monoclinic CsScGeS3 (P2_1/m) (at T = 600 K) was studied in r²SCAN+rVV10, where its lattice thermal conductivity κ_L equals 0.96 W/(m K), its lattice thermal conductivity κ_l in the absence of isotopic disorder equals 0.96 W/(m K), its κ_lat (grain size 100 nm) equals 0.84 W/(m K), its lattice thermal diffusivity equals 0.63 mm²/s, its heat capacity at constant volume (C_v) equals 1.52 MJ/(m³ K) and its anharmonic phonon linewidth as a percentage of phonon frequency (weighted by heat capacity) equals 6.6.
Within r²SCAN+U, tetragonal SnGeVO6 (P4_2nm) (at T = 600 K) is found to have a lattice thermal conductivity κ_L of 7.5 W/(m K), a lattice thermal conductivity κ_l in the absence of isotopic disorder of 7.6 W/(m K), a κ_lat (grain size 100 nm) of 5.7 W/(m K), a lattice thermal diffusivity of 2.1 mm²/s, a heat capacity at constant volume (C_v) of 3.63 MJ/(m³ K) and an anharmonic phonon linewidth as a percentage of phonon frequency (weighted by heat capacity) of 3.1.
Within r²SCAN, BaGeV2O8 (P-3) (at 600 K) is found to have a lattice thermal conductivity κ_L of 1.5 W/(m K), a lattice thermal conductivity κ_l in the absence of isotopic disorder of 1.5 W/(m K), a κ_lat (grain size 100 nm) of 1.4 W/(m K), a lattice thermal diffusivity of 0.59 mm²/s, a heat capacity at constant volume (C_v) of 2.62 MJ/(m³ K) and an anharmonic phonon linewidth as a percentage of phonon frequency (weighted by heat capacity) of 6.9.
Within r²SCAN+U, trigonal Ba2Zn2Ga2Cr7Sn2O22 (P-3m1) (at T = 600 K) (remark: metallic, and in good metals electrons carry most of the heat; the lattice part leaves out scattering by electrons, so may be too high) is found to have an a-axis lattice thermal conductivity of 3.7 W/(m K), a LTC along the b-axis of 3.7 W/(m K) and a κ_lat (c axis) of 1.7 W/(m K).
Within r²SCAN, Sr2LaBiO6 (P21/c) (at 300 K) is found to have an a-axis lattice thermal conductivity of 2.0 W/(m K), a LTC along the b-axis of 1.9 W/(m K) and a κ_lat (c axis) of 1.9 W/(m K).
NaHoS2 (R-3m) (at 600 K) was studied in r²SCAN, where its lattice thermal conductivity κ_L equals 2.0 W/(m K), its lattice thermal conductivity κ_l in the absence of isotopic disorder equals 2.0 W/(m K), its κ_lat (grain size 100 nm) equals 1.6 W/(m K), its lattice thermal diffusivity equals 1.1 mm²/s, its heat capacity at constant volume (C_v) equals 1.82 MJ/(m³ K) and its anharmonic phonon linewidth as a percentage of phonon frequency (weighted by heat capacity) equals 5.0.
Within r²SCAN, monoclinic Gd2HfO5 (C2/c) (at T = 600 K) is found to have an a-axis lattice thermal conductivity of 1.4 W/(m K), a LTC along the b-axis of 1.4 W/(m K) and a κ_lat (c axis) of 1.2 W/(m K).
ε-bismuth trioxide (at T = 300 K) was studied in r²SCAN, where its lattice thermal conductivity κ_L equals 1.7 W/(m K), its lattice thermal conductivity κ_l in the absence of isotopic disorder equals 1.7 W/(m K), its κ_lat (grain size 100 nm) equals 1.4 W/(m K), its lattice thermal diffusivity equals 0.91 mm²/s, its heat capacity at constant volume (C_v) equals 1.90 MJ/(m³ K) and its anharmonic phonon linewidth as a percentage of phonon frequency (weighted by heat capacity) equals 4.4.
MgO (Ibam) (at 600 K) was studied in r²SCAN, where its a-axis lattice thermal conductivity equals 11 W/(m K), its LTC along the b-axis equals 12 W/(m K) and its κ_lat (c axis) equals 31 W/(m K).
ScAlO3 perovskite (Pnma) (at 600 K) was studied in r²SCAN, where its lattice thermal conductivity κ_L equals 5.8 W/(m K), its lattice thermal conductivity κ_l in the absence of isotopic disorder equals 5.8 W/(m K), its κ_lat (grain size 100 nm) equals 4.8 W/(m K), its lattice thermal diffusivity equals 1.4 mm²/s, its heat capacity at constant volume (C_v) equals 4.04 MJ/(m³ K) and its anharmonic phonon linewidth as a percentage of phonon frequency (weighted by heat capacity) equals 2.9.
orthorhombic CaZn2WN4 (Pmn2_1) (at T = 600 K) was studied in r²SCAN, where its lattice thermal conductivity κ_L equals 4.9 W/(m K), its lattice thermal conductivity κ_l in the absence of isotopic disorder equals 4.9 W/(m K), its κ_lat (grain size 100 nm) equals 3.3 W/(m K), its lattice thermal diffusivity equals 1.7 mm²/s, its heat capacity at constant volume (C_v) equals 2.83 MJ/(m³ K) and its anharmonic phonon linewidth as a percentage of phonon frequency (weighted by heat capacity) equals 3.8.
rhombohedral Ba3LaRhO6 (R-3c) (at T = 300 K) was studied in r²SCAN, where its a-axis lattice thermal conductivity equals 3.8 W/(m K), its LTC along the b-axis equals 3.8 W/(m K) and its κ_lat (c axis) equals 5.7 W/(m K).
Within r²SCAN+U, orthorhombic sodium iron trifluoride (Cmcm) (at T = 300 K) is found to have a lattice thermal conductivity κ_L of 2.4 W/(m K), a lattice thermal conductivity κ_l in the absence of isotopic disorder of 2.4 W/(m K), a κ_lat (grain size 100 nm) of 2.2 W/(m K), a lattice thermal diffusivity of 0.78 mm²/s, a heat capacity at constant volume (C_v) of 3.13 MJ/(m³ K) and an anharmonic phonon linewidth as a percentage of phonon frequency (weighted by heat capacity) of 6.1.
BaSr3Sb2O (I4mm) (at 300 K) was studied in r²SCAN+rVV10, where its lattice thermal conductivity κ_L equals 2.7 W/(m K), its lattice thermal conductivity κ_l in the absence of isotopic disorder equals 2.7 W/(m K), its κ_lat (grain size 100 nm) equals 1.9 W/(m K), its lattice thermal diffusivity equals 2.1 mm²/s, its heat capacity at constant volume (C_v) equals 1.26 MJ/(m³ K) and its anharmonic phonon linewidth as a percentage of phonon frequency (weighted by heat capacity) equals 2.3.
Within r²SCAN, CaAl2Se2S2 (Cccm) (at 300 K) is found to have an a-axis lattice thermal conductivity of 3.4 W/(m K), a LTC along the b-axis of 1.4 W/(m K) and a κ_lat (c axis) of 1.1 W/(m K).
ZnGa2SeS3 (P1) (at 300 K) was studied in r²SCAN, where its lattice thermal conductivity κ_L equals 12 W/(m K), its lattice thermal conductivity κ_l in the absence of isotopic disorder equals 12 W/(m K), its κ_lat (grain size 100 nm) equals 5.1 W/(m K), its lattice thermal diffusivity equals 7.0 mm²/s, its heat capacity at constant volume (C_v) equals 1.72 MJ/(m³ K) and its anharmonic phonon linewidth as a percentage of phonon frequency (weighted by heat capacity) equals 1.0.
Within r²SCAN, EuH2 (Pnma) (at 300 K) is found to have a lattice thermal conductivity κ_L of 8.2 W/(m K), a lattice thermal conductivity κ_l in the absence of isotopic disorder of 8.4 W/(m K), a κ_lat (grain size 100 nm) of 5.5 W/(m K), a lattice thermal diffusivity of 4.9 mm²/s, a heat capacity at constant volume (C_v) of 1.69 MJ/(m³ K) and an anharmonic phonon linewidth as a percentage of phonon frequency (weighted by heat capacity) of 3.8.
Within r²SCAN, monoclinic Sc4SeS5 (C2/m) (at T = 300 K) is found to have an a-axis lattice thermal conductivity of 4.7 W/(m K), a LTC along the b-axis of 8.3 W/(m K) and a κ_lat (c axis) of 3.0 W/(m K).
Within r²SCAN, rhombohedral perovskite lanthanum aluminum oxide (at T = 600 K) is found to have an a-axis lattice thermal conductivity of 5.1 W/(m K), a LTC along the b-axis of 5.1 W/(m K) and a κ_lat (c axis) of 6.0 W/(m K).
hexagonal La3BeVS7 (P6_3) (at T = 300 K) was studied in r²SCAN, where its a-axis lattice thermal conductivity equals 1.4 W/(m K), its LTC along the b-axis equals 1.4 W/(m K) and its κ_lat (c axis) equals 2.5 W/(m K).
rhombohedral Bi6MnTe10 (R-3m) (at T = 300 K) was studied in r²SCAN+rVV10, where its lattice thermal conductivity κ_L equals 1.3 W/(m K), its lattice thermal conductivity κ_l in the absence of isotopic disorder equals 1.3 W/(m K), its κ_lat (grain size 100 nm) equals 1.0 W/(m K), its lattice thermal diffusivity equals 1.1 mm²/s, its heat capacity at constant volume (C_v) equals 1.21 MJ/(m³ K) and its anharmonic phonon linewidth as a percentage of phonon frequency (weighted by heat capacity) equals 2.6.
monoclinic bismuth disulfide (C2/m) (at T = 300 K) was studied in r²SCAN+rVV10, where its lattice thermal conductivity κ_L equals 1.6 W/(m K), its lattice thermal conductivity κ_l in the absence of isotopic disorder equals 1.6 W/(m K), its κ_lat (grain size 100 nm) equals 1.2 W/(m K), its lattice thermal diffusivity equals 1.0 mm²/s, its heat capacity at constant volume (C_v) equals 1.60 MJ/(m³ K) and its anharmonic phonon linewidth as a percentage of phonon frequency (weighted by heat capacity) equals 4.3.
Within r²SCAN, orthorhombic Mg2InPN4 (Pmn2_1) (at T = 600 K) is found to have an a-axis lattice thermal conductivity of 14 W/(m K), a LTC along the b-axis of 10 W/(m K) and a κ_lat (c axis) of 14 W/(m K).
Within r²SCAN+U, CuMn(PO4)2 (P21/m) (at 300 K) is found to have an a-axis lattice thermal conductivity of 1.6 W/(m K), a LTC along the b-axis of 4.4 W/(m K) and a κ_lat (c axis) of 3.5 W/(m K).
Within r²SCAN, Li3AlN2 (Ia-3) (at 300 K) is found to have a lattice thermal conductivity κ_L of 12 W/(m K), a lattice thermal conductivity κ_l in the absence of isotopic disorder of 13 W/(m K), a κ_lat (grain size 100 nm) of 8.5 W/(m K), a lattice thermal diffusivity of 3.9 mm²/s, a heat capacity at constant volume (C_v) of 3.12 MJ/(m³ K) and an anharmonic phonon linewidth as a percentage of phonon frequency (weighted by heat capacity) of 1.3.
orthorhombic BaYAgS3 (Cmcm) (at T = 300 K) was studied in r²SCAN, where its lattice thermal conductivity κ_L equals 2.0 W/(m K), its lattice thermal conductivity κ_l in the absence of isotopic disorder equals 2.0 W/(m K), its κ_lat (grain size 100 nm) equals 1.5 W/(m K), its lattice thermal diffusivity equals 1.2 mm²/s, its heat capacity at constant volume (C_v) equals 1.60 MJ/(m³ K) and its anharmonic phonon linewidth as a percentage of phonon frequency (weighted by heat capacity) equals 2.7.
orthorhombic La2SiO4Se (Pbcm) (at T = 300 K) was studied in r²SCAN, where its lattice thermal conductivity κ_L equals 2.2 W/(m K), its lattice thermal conductivity κ_l in the absence of isotopic disorder equals 2.2 W/(m K), its κ_lat (grain size 100 nm) equals 1.7 W/(m K), its lattice thermal diffusivity equals 1.1 mm²/s, its heat capacity at constant volume (C_v) equals 1.96 MJ/(m³ K) and its anharmonic phonon linewidth as a percentage of phonon frequency (weighted by heat capacity) equals 1.9.
Within r²SCAN+U, orthorhombic MnGeO4 (Cmmm) (at T = 600 K) is found to have a lattice thermal conductivity κ_L of 20 W/(m K), a lattice thermal conductivity κ_l in the absence of isotopic disorder of 20 W/(m K), a κ_lat (grain size 100 nm) of 14 W/(m K), a lattice thermal diffusivity of 5.1 mm²/s, a heat capacity at constant volume (C_v) of 3.99 MJ/(m³ K) and an anharmonic phonon linewidth as a percentage of phonon frequency (weighted by heat capacity) of 1.9.
orthorhombic C2H6N4O4PRb (Fdd2) (at T = 300 K) was studied in r²SCAN+rVV10, where its a-axis lattice thermal conductivity equals 1.2 W/(m K), its LTC along the b-axis equals 1.1 W/(m K) and its κ_lat (c axis) equals 0.89 W/(m K).
AuAlS2 (R-3m) (at 600 K) was studied in r²SCAN, where its lattice thermal conductivity κ_L equals 7.0 W/(m K), its lattice thermal conductivity κ_l in the absence of isotopic disorder equals 7.0 W/(m K), its κ_lat (grain size 100 nm) equals 5.0 W/(m K), its lattice thermal diffusivity equals 3.4 mm²/s, its heat capacity at constant volume (C_v) equals 2.06 MJ/(m³ K) and its anharmonic phonon linewidth as a percentage of phonon frequency (weighted by heat capacity) equals 4.3.
Within r²SCAN, orthorhombic LaTiAsO2 (Cmcm) (at T = 600 K) (remark: metallic, and in good metals electrons carry most of the heat; the lattice part leaves out scattering by electrons, so may be too high) is found to have an a-axis lattice thermal conductivity of 3.6 W/(m K), a LTC along the b-axis of 3.4 W/(m K) and a κ_lat (c axis) of 3.3 W/(m K).
tetragonal InAlSb2 (P-4m2) (at T = 600 K) was studied in r²SCAN+rVV10, where its a-axis lattice thermal conductivity equals 7.3 W/(m K), its LTC along the b-axis equals 7.3 W/(m K) and its κ_lat (c axis) equals 5.8 W/(m K).